Calculated properties

- amorphous Nb2O5, interstitial oxygen (O_i), site-averaged, electron reservoir at the VBM and atomic reservoir of O2 molecules: HSE06 (remark: this method failed its lab check; a learned potential made the glass) E_f (q = +1) -0.84 eV, E_f (q = 0) 0.87 eV, E_f (q = -1) 3.52 eV, E_f (q = -2) 4.91 eV
- amorphous La2O3, chlorine interstitial (Cl_i), site-averaged, electron reservoir at the VBM and atomic reservoir of Cl2 molecules: HSE06 (remark: this method failed its lab check; a learned potential made the glass) E_f (q = 0) -0.32 eV, E_f (q = -1) 0.59 eV